According to hybrid DFT (HSE06), LuTiO3Cl (C2/m) has a calculated direct band gap of 4.85 eV and a bandgap calculated with spin–orbit coupling (SOC) of 4.77 eV.
According to DFT (PBEsol), CaSiP2O8 (No. 15) (uniaxially strained by -2.4% along [001]) has an energy relative to the unstrained structure of 2.895 meV per atom and a longitudinal stress in uniaxial tension (+) or compression (−) of -3.275 GPa.
At the DFT (r2SCAN) level, Nb2MoCu (No. 123) shows a dip position in the reflection spectrum of 470 nm and a reflectivity at the dip wavelength of 55 %.
According to DFT (r2SCAN), the (031) surface of RbPO3 (Immm) has a surface energy σ of 0.16 J/m2.
At the WC level, Rb2AuAgSe2 (C2/m) shows a calculated lowest direct band-gap energy E_dir of 1.595 eV.
At the PET-OMat-S (machine-learned potential) level, Ti3Co2Si3 (No. 63) (uniaxially strained by +1.2% along [010]) shows a volume per atom of 13.7 Å3/atom.
According to PET-OMat-S (machine-learned potential), Zr2AuCu (No. 123) (remark: doubtful: it relaxed to a cell whose proportions differ from the given one's by over 8%) has a formation energy from the elements of -0.31 eV per atom.
According to r²SCAN+rVV10 shifted to the HSE06 gap, Rb2ZnSnCl6 (No. 1) has a refractive index n (λ → ∞) of 1.78, an ε∞ of 3.19, a RI at 589 nm of 1.83, a long-wavelength Δn of 0.037, a birefringence (λ = 589 nm) of 0.048 and an Abbe coefficient of 23.